Computed values

With r2SCAN, we obtain for alpha-NbPt$_{3}$ a reflection dip wavelength λ$_{dip}$ of 700 nm and a reflectivity at the dip wavelength of 54 %. Calculations on Sr$_{2}$NiGa$_{3}$Ge$_{4}$ (space group P$\bar{4}$m2, no. 115) with r2SCAN yield a reflection dip wavelength λ$_{dip}$ of 440 nm and a reflectivity at the dip wavelength of 47 %.